Computed values

## MoFeAs$_{2}$ in Pmc2$_{1}$
r2SCAN results
D(E$_{F}$): 0.52 per eV per atom